Boltzmann equation in r²SCAN predicts that Sc<sub>2</sub>GeS (space group I4<sub>1</sub>/amd, no. 141) (temperature: 300) (remark: without scattering by electrons; metallic, and in good metals electrons carry most of the heat; the lattice part leaves out scattering by electrons, so may be too high) has an average κ<sub>L</sub> (r2SCAN, 300 K) of 20.29 W/(m K), a r2SCAN BTE phonon thermal conductivity κ<sub>ph</sub> in the direction of poorest heat conduction at 300 K of 16.71 W/(m K) and a lattice thermal conductivity anisotropy ratio κ<sub>max</sub>/κ<sub>min</sub> at 300 K (BTE, r2SCAN) of 1.32.
Boltzmann equation in r²SCAN gives MgPo (space group F-43m, no. 216) (temperature: 300) an average κ<sub>L</sub> (r2SCAN, 300 K) of 10.25 W/(m K), a r2SCAN BTE phonon thermal conductivity κ<sub>ph</sub> in the direction of poorest heat conduction at 300 K of 10.25 W/(m K), a lattice thermal conductivity anisotropy ratio κ<sub>max</sub>/κ<sub>min</sub> at 300 K (BTE, r2SCAN) of 1.00, a mean ratio of phonon line width to phonon frequency at 300 K (DFT-BTE, r2SCAN) of 1.73 % and a fraction of the phonon thermal conductivity carried by interband tunneling at 300 K (r2SCAN BTE) of 0.79 %.
Boltzmann equation in r²SCAN gives USc<sub>2</sub>O<sub>6</sub> (space group P-31m, no. 162) (temperature: 300) an average κ<sub>L</sub> (r2SCAN, 300 K) of 10.05 W/(m K), a r2SCAN BTE phonon thermal conductivity κ<sub>ph</sub> in the direction of poorest heat conduction at 300 K of 9.59 W/(m K), a lattice thermal conductivity anisotropy ratio κ<sub>max</sub>/κ<sub>min</sub> at 300 K (BTE, r2SCAN) of 1.14, a r2SCAN average phonon linewidth-to-frequency ratio at 300 K of 1.9 % and a fraction of the phonon thermal conductivity carried by interband tunneling at 300 K (r2SCAN BTE) of 4.23 %.